First-principles data

WSe₂ monolayer supported on Mo(111) by r²SCAN+rVV10 with HSE06 band edges (remark: this method failed a lab check: a barrier's change between two contacts, against spectra) → n-SBH 0.709 eV, p-SBH 1.04 eV
FeRh₄Si₂ [R-3m, #166] by DFT-r2SCAN (remark: the magnetic order is undecided) → magnetization M 0.61 μB/atom
KLiO [Cmce, #64], (001) slab, film thickness 12.8 Å by HISS → calculated E_gap 3.87 eV
La₂Ir₃GaSi₄ [P-4m2, #115], at 1.5 GPa by DFT-PBEsol → density of electronic states g(E) within roughly 0.2 eV on either side of the Fermi level 0.640 states/eV per atom
a-Ge₀.₄₇As₀.₁₆Se₀.₃₇ by r²SCAN+rVV10 (remark: a learned potential made the glass; this method failed its lab check; its conductivities tend to be low) → κAF at 600 K 0.218 W/(m·K)
LiGe₂H₃O₅ [P1, #1] by DFT-HSE06 → cell volume per atom 12.7 Å3/atom
NbNiTe₅ [Cmcm, #63] by r²SCAN+rVV10 → Re(ε) at 633 nm 2.5, imaginary part of the dielectric function at 633 nm 15
ordered In₀.₇₅Al₀.₂₅P [P-43m, #215], temperature: 600 K by DFT-r2SCAN → heat-carrier mean free path (median) 170 nm, v_median of heat-carrying phonons 2.5 km/s, τ_median of heat-conducting phonons 71 ps
GaMoO₃ [C2/c, #15] by r²SCAN+U → energy offset ΔE to the next same-spin valence band 0.00 eV
LiGa(111) (Fd-3m) on Ni₂Si(101) (Pnma) by r²SCAN+rVV10 → work of interfacial separation 1.93 J/m², minimum atom–atom distance between film and substrate 2.31 Å, ΔΦ (film relative to the substrate) -1.96 eV
ordered Sr₀.₂Ca₀.₈S [C2/m, #12], (110) slab, film thickness 11.4 Å by DFT-HSE06 → surface ionization potential (IP) 5.17 eV
Ba₂Ir₃As₄ [Fmmm, #69] by DFT-r2SCAN → volume-specific absorption cross-section σ_abs/V of a small sphere in H₂O (400–700 nm) 7.8 μm²/μm³, volume-specific absorption cross-section σ_abs/V of a small sphere in H₂O (700–1350 nm) 2.1 μm²/μm³
monoclinic zirconium dioxide, O-site C complexed with F at an interstitial site by DFT-HSE06 (remark: C_O–F_i(+4) can rearrange into a lower defect; C_O–F_i can rearrange into a lower defect; F_i can rearrange into a lower defect) → pair binding energy ((C_O–Fᵢ)⁺⁴ from C_O⁺⁵ + Fᵢ⁻¹, > 0 is attractive) 2.47 eV
Mo₃Si/BAs(110) by r²SCAN with HSE06 band edges (remark: this method failed a lab check: a barrier's change between two contacts on one III–V crystal; this method failed a lab check: a barrier's change between two nitrides or other such compounds on Si or Ge) → n-SBH 1.33 eV, p-SBH 0.43 eV
RbKCdBr4 [P21/m] by DFT-HSE06 → calculated direct gap Eg^dir 4.39 eV, calculated fundamental gap including spin–orbit effects 4.33 eV
YFe₄Zn [F-43m, #216] by DFT-r2SCAN → 4d-projected local density of states at the Fermi level per eV per yttrium atom 0.46, 3d-projected local density of states at the Fermi level per eV per iron atom 0.45, 3d-projected local density of states at the Fermi level per eV per zinc atom 0.010